Calculated properties

r2SCAN meta-GGA predicts that silver hydrosulfide in Fdd2 has a crystallographic density Dx of 4.18 g/cm^3, an energy above the lowest-energy combination of other phases of 1 meV/atom and an E_coh of 2.86 eV/atom.
r2SCAN meta-GGA gives CaFeN in P4₂/mmc a crystallographic density Dx of 3.89 g/cm^3, an E_coh of 4.55 eV/atom and an electronic density of states at the Fermi level N(EF) of 0.006 per eV per atom.
r2SCAN+rVV10 gives Cs₇Au₅O₂ in Immm a crystallographic density Dx of 6.77 g/cm^3, an energy above the lowest-energy combination of other phases of 10 meV/atom and an E_coh of 2.85 eV/atom.
r2SCAN+rVV10 gives HfP₂S₆ in Fdd2 an average volume per atom of 26 A^3/atom.
PET-MAD-S 1.6 (machine-learned potential) gives lithium zinc phosphide in F-43m (-1.5% uniaxial strain along [001]) a direction-averaged lattice contribution to the thermal conductivity at 300 K of 10.27 W/m-K, a κL perpendicular to c at 300 K of 10.44 W/m-K, a lattice thermal conductivity κL along c at 300 K of 9.922 W/m-K and an isotropic average of the lattice thermal conductivity tensor at 300 K in the absence of isotopic disorder of 10.55 W/m-K.
PBEsol+DMFT at 600 K with U = 9 eV predicts that spinel manganese dioxide (u: 9.0, double counting: following, kelvin: 600) has a magnetic-ion share of the DMFT DOS at the gap edge where that share is smaller (0 if gapless or if a wide band sets the gap) of 58 %.
DFT (PBE) gives wurtzite zinc sulphide in P6₃mc (+1.5% biaxial strain in the (0001) plane, other dimensions held) a strain-induced change in total energy of 4.455 meV/atom and an average in-plane stress (tensile positive) of 2.336 GPa.
r2SCAN meta-GGA gives Th₃Sb in I-4 a formation energy per atom of -0.5 eV/atom.
r2SCAN+rVV10 predicts that NaCuSiS₃ in Cc has a magnetic moment per atom of 0.0 μ_B/atom.
r2SCAN+U predicts that BeCo(SeO3)2 in C2 has a largest local moment of 2.56 μB, a saturation magnetization of 0.00 T and an energy change from FM to the most stable non-FM ordering of -8.4 meV per magnetic atom.
GLLB-SC gives sodium indate in R-3m (remark: doubtful) a mh* (harmonic average over directions) of 1.757 m_e.
r2SCAN+D4 predicts that zinc-blende CdTe in F-43m (-1.5% biaxial strain in the (110) plane) has a mh* (harmonic average over directions) of 0.227 m_e, a strain-induced change in total energy of 3.548 meV/atom and an average in-plane stress (tensile positive) of -0.983 GPa. In experiments on unstrained CdTe (zincblende, F-43m), the hole mass is 0.75 m_e (300 K).
r2SCAN+D3(BJ) predicts that a sheet of TeSeO6 in C2 (2 layers) has a cleavage energy of 0.3 J/m2.
r2SCAN+rVV10 predicts that RaIn2Sb2 in P-6m2 has a magnetic moment per atom of 0.0 μ_B/atom.
rev-vdW-DF2 predicts that AgAl₃ in Pm-3m has a density of states N(E) averaged over approximately EF ± 0.2 eV of 0.330 states/eV per atom.
r2SCAN meta-GGA predicts that Sr₂RhNbO₆ in P2₁/m has an average volume per atom of 13 A^3/atom.